First-principles data

Formula & Space group & Case & Theory & Result \\
\hline
niobium tungsten carbide (NbWC2) & #25 & +1% axial strain in the [100] direction & PBEsol & V/N 10.8 Å^3/atom \\
cobalt gallium germanide (Co4GaGe3) & #146 & (10-11) surface, Co termination above Ge & r2SCAN & workfunction 4.58 eV \\